[r2SCAN meta-GGA] Ti2ZnGe3 in Amm2, no. 38: plasma frequency = 4.06 eV, rms Fermi velocity = 4.59 ×10⁵ m/s, resistivity times mean free path = 14.9 ×10⁻¹⁶ Ω m², lowest plasma frequency = 3.23 eV, highest plasma frequency = 4.58 eV, resistivity times mean free path along best axis = 12.6 ×10⁻¹⁶ Ω m²
[HSE06 hybrid DFT] Fr2TeS2 in Cmc2_1, no. 36: theoretical band gap = 2.12 eV
[r2SCAN+U] LiSrCoF6 in P2_1/c, no. 14: elastic constant (C11) = 97.0 GPa, elastic constant (C12) = 41.7 GPa, elastic constant (C13) = 41.7 GPa, elastic constant (C22) = 85.7 GPa, elastic constant (C23) = 43.6 GPa, elastic constant (C33) = 75.7 GPa
[HSE06 hybrid DFT] Sr2YFe3O9 in P-3m1: magnetic moment = 0.87 μB per atom
[r2SCAN meta-GGA] MgIrAl5 in P4/mmm, no. 123: states at the Fermi level = 0.29 per eV per atom
[r2SCAN meta-GGA] La5Cu in P4/mmm, no. 123: unscreened plasma energy of free electrons = 3.06 eV, least unscreened plasma energy over polarisations = 2.00 eV, lowest plasmon = 9.49 eV, plasmonic quality −ε1/ε2 at 633 nm = 0.36, sunlight absorbed by an opaque piece = 35 %, daylight through a 10 nm film = 21 %
[r2SCAN+rVV10] C20H8Cl2N4O4 in P21/c: energy above hull = 281 meV/atom, cohesive energy = 5.59 eV/atom, density = 1.82 g/cm³
[r2SCAN+rVV10] silver selenogallate in P-4m2, no. 115: bulk modulus = 61 GPa; vs lab value: AgGaSe2 (chalcopyrite, I-42d): bulk modulus = 59.8 GPa
[r2SCAN meta-GGA] Mg4Co7Sb6 in Im-3m, no. 229: field gradient Vzz (Mg) = 2.32 ×10²¹ V/m², field gradient's asymmetry (Mg) = 0.02, quadrupole coupling size (Mg) = 11.2 MHz, highest NQR line (Mg) = 3.35 MHz, field gradient Vzz (Sb) = 2.52 ×10²¹ V/m², field gradient's asymmetry (Sb) = 0.20
[r2SCAN meta-GGA] HfRuIrGa in F-43m, no. 216, at T = 300 K: median free path (heat carriers) = 27 nm, median speed (heat carriers) = 2.1 km/s, median lifetime (heat carriers) = 15 ps
[r2SCAN meta-GGA] LaPt4Ga in Cmmm, no. 65: unscreened plasma energy of free electrons = 4.34 eV, least unscreened plasma energy over polarisations = 4.13 eV, lowest plasmon = 12.68 eV, plasmonic quality −ε1/ε2 at 633 nm = 0.22, sunlight absorbed by an opaque piece = 37 %, daylight through a 10 nm film = 23 %
[r2SCAN meta-GGA] Ti2SnO6 in P-31m, no. 162 (remark: has imaginary modes): most imaginary phonon frequency = -27 cm-1, highest phonon frequency = 773 cm-1, highest longitudinal phonon frequency at gamma = 769 cm-1